Task: estimate the r²SCAN result for Fe4O8PbSr in P31m.
Answer: formation enthalpy -1.83 eV per atom

Task: estimate the r2SCAN+rVV10 result for defect chalcopyrite ZnGa2Te4 in I-4.
Answer: formation enthalpy -0.45 eV per atom

Task: estimate the r²SCAN result for Fe2GaMn in I4/mmm.
Answer: formation enthalpy -0.05 eV per atom

Q: What does r²SCAN give for CaMgSi2N4 in I-4?
A: The formation enthalpy is -1.33 eV per atom.

Task: estimate the r2SCAN+U result for KFeF3 in Ibam.
Answer: formation enthalpy -2.79 eV per atom

Task: estimate the HSEsol result for LiNbSe2 in P63/mmc.
Answer: formation enthalpy -1.29 eV per atom

Task: estimate the GGA-PBE result for Ir3Mo in Pm-3m.
Answer: formation enthalpy -0.27 eV per atom

Q: What does GGA-PBE give for CaPt in P63/mmc?
A: The formation enthalpy is -0.89 eV per atom.